formula  space group  system  theory  remark  result
Mn4Ho8Ba5O21  I4/m, No. 87  -  r2SCAN+U  -  K_0 128 GPa
BiCu2LaO2Se2  P4mm, No. 99  -  DFT-PBEsol  -  calculated widest DOS gap near the Fermi level E_F 0.265 eV; calculated energy gap between occupied and unoccupied states 0.265 eV
K2CsBSe3  Pmmn, No. 59  -  r2SCAN+rVV10  -  average electron effective mass 0.45 m_e
BaNi(PO4)2  P-3  at 600 K  r2SCAN+U  -  phonon thermal conductivity in the a direction inside one 100 nm grain 2.8 W/(m·K); b-axis lattice thermal conductivity of a single 100 nm grain 2.8 W/(m·K); phonon thermal conductivity in the c direction inside one 100 nm grain 1.1 W/(m·K)
Ba3Zn8  Immm  -  DFT (r2SCAN)  -  volume per atom 25.3 Å³/atom
P63mc CdSe(10-10) on C2/m In2Ge2O7(111)  -  -  r2SCAN+rVV10  -  ideal work of separation 0.832 J m⁻²; smallest cross-interface atomic separation 2.29 Å; interface dipole barrier -0.0141 eV
ZnPtHfMg  F-43m, No. 216  +0.75% equibiaxial strain in (001)  DFT (LDA)  -  calculated E_gap 0.00 eV
Li2KBO3  Pnma, No. 62  p-type transport  HSE06 + spin-orbit coupling  The holes are so heavy that they may hop rather than move in bands, which the calculation assumes  S (900 K, doping 1e+18 cm⁻³) 835 μV/K; S (900 K, doping 1e+19 cm⁻³) 636 μV/K; S (900 K, doping 1e+20 cm⁻³) 438 μV/K; S (900 K, doping 1e+21 cm⁻³) 236 μV/K
CaLaAgSe3  P21/m  -  hybrid DFT (HSE06)  -  calculated E_gap 1.57 eV
BaSr3F8  Pm-3m  F vacancy  r2SCAN with HSE06 band edges  -  photoluminescence linewidth at room temperature for recombination of a valence-band hole with the defect in charge state 0 0.70 eV
PtRu3La2  R-3m, No. 166  -  DFT-PBEsol  -  calculated E_gap 0.00 eV
ordered In0.875Al0.125P  F-43m, No. 216  neutral Al monovacancy (V_{Al}), in the aluminum-rich limit  r2SCAN+rVV10  -  unrelaxed formation energy E_f 5.58 eV